Simulation summary

Calculations on Rb<sub>2</sub>ScInI<sub>4</sub>Br<sub>2</sub> (space group P-1, No. 2) with DFT (LDA) yield a unit cell volume (10 atoms) of 378.9 Å³ and a volume per atom of 37.89 Å³. Calculations on BiMnS2Br (space group C2/m) with DFT-r2SCAN yield a unit cell volume of 474.8 Å³ and a number of formula units Z of 4. With DFT-r2SCAN, we obtain for CaPdGa<sub>11</sub> (space group C2/m, No. 12) a cell volume V of 477.1 Å³ and a number of formula units Z of 2. Calculations on Zr<sub>2</sub>SiGeO<sub>8</sub> (space group I-4, No. 82) with rev-vdW-DF2 yield a cell volume V of 247.9 Å³, a number of formula units Z of 2 and a volume per atom of 10.33 Å³.